DFT results

| formula | symmetry | theory | result |
|---|---|---|---|
| hexagonal Ti4C2BiS | P-6m2 | DFT-r2SCAN | nearest neighbours (Ti–C) 2.14 Å; nearest neighbours (Ti–S) 2.52 Å; nearest neighbours (Ti–Bi) 3.03 Å |
| monoclinic MgBeSe2 | Cm | DFT-r2SCAN | elastic constant (C11) 113 GPa; elastic constant (C12) 27.9 GPa; elastic constant (C13) 46.0 GPa; elastic constant (C22) 106 GPa; elastic constant (C23) 42.4 GPa; elastic constant (C33) 109 GPa |